Simulation summary

AgZrCl6 [C2/m] | r2SCAN+rVV10 shifted to the HSE06 gap | theoretical onset energy in excess of the band gap Eg 0.06 eV | direct absorption onset at α = 10 μm⁻¹ 1.65 eV | 589 nm absorption coefficient due to k-conserving transitions 4.1 per μm | ideal solar cell efficiency for a 0.5 μm thick absorber with direct absorption only 26.0 %